First-principles data

| crystal | symmetry | theory | remark | energy of mixing from AgBr and KBr in the Fm-3m structure [meV/atom] |
|---|---|---|---|---|
| K3AgBr4 | Pm-3m | r²SCAN | doubtful: it includes the strain energy of another functional's geometry | 64.37 |